Q: What does r2SCAN meta-GGA give for a (211)-oriented surface of B2 HfCo [Pm-3m]?
A: The WF is 3.79 eV.

Task: estimate the r2SCAN+rVV10 result for lithium niobium iodide (LiNbI₆) [C2/m].
Answer: nearest-neighbour Nb–I distance 2.74 Å and nearest-neighbour Li–I distance 2.86 Å

Q: What does DFT (PBEsol) give for BeCN2 [I-42d]?
A: The G_VRH is 52.37 GPa, the Young's modulus (Voigt–Reuss–Hill average) is 135.2 GPa, the elastic constant C11 is 126.4 GPa, the elastic constant C12 is 41.53 GPa and the elastic constant C13 is 107.6 GPa.

Q: What does r2SCAN meta-GGA give for tin-119 Mössbauer spectra of Y-Al-Sn compound Y₂AlSn₂ [P4/mbm]?
A: The Sn Mössbauer isomer shift with respect to CaSnO₃ or SnO₂ is 1.85 mm/s, the quadrupolar splitting for Sn is 1.36 mm/s, the principal component of the electric field gradient at the tin site is -16.0 ×10²¹ V/m² and the tin electric field gradient (EFG) asymmetry parameter is 0.38.